First-principles data

tetragonal SrCa2LaIr (P4/mmm, no. 123), (001)-oriented surface, SrLa-terminated, with Ca2Ir beneath and, on the other side, Ca2Ir-terminated, with SrLa beneath by r2SCAN meta-GGA → mean surface energy 0.58 J/m², mean tensile surface stress averaged over directions 0.8 N/m
Ca4GeBr5 (C2/m) by r2SCAN+rVV10 → mean Bader charge (Ca) 1.49 e, mean Bader charge (Ge) -1.88 e, mean Bader charge (Br) -0.81 e
Ca2MgTaO6 (P21/c) by r2SCAN meta-GGA → net spin moment (with spin-orbit coupling) 1.00 μB per formula unit
hcp Zn (P63/mmc), (0001) surface by r2SCAN meta-GGA → surface energy 0.4 J/m2; vs experiment: surface energy = 0.4 J/m² (single crystal, (0001) face, 298 K, approximate value, cleavage)